formula & symmetry & functional & remark & total magnetic moment per formula unit [μB] \\
\hline
Cs$_2$TcI$_5$ & P4/mmm & r2SCAN+rVV10 & - & 0.00 \\
Mg$_3$Hg$_2$Se$_5$ & I-4m2 & r²SCAN & - & 0.00 \\
poitevinite (H$_2$CuSO$_5$) & - & r2SCAN+rVV10 & other calculations of this phase find no net moment & 1.00 \\
SrFeCr$_2$O$_8$ & P-3m1 & HSE06 & another spin order may be lower & 4.00 \\
MoF$_3$ & Pm-3m & r2SCAN+U & - & 0.00 \\
CuFeSiO4 & I-4 & r2SCAN+rVV10 & - & 5.00 \\
half-Heusler MgNiSb & - & PBEsol & - & 0.00 \\
Ti$_6$SiSb & Pm-3 & r²SCAN & - & 5.88 \\